DFT results

Formula; Space group; Method; Electrons outside the atoms per formula unit
Ba4PS2; Cmcm; r2SCAN+rVV10; 0.14
YSc₃; Pmmn; DFT (r2SCAN); 0.26
LaMg7Ag5; Imm2; DFT (r2SCAN); 0.13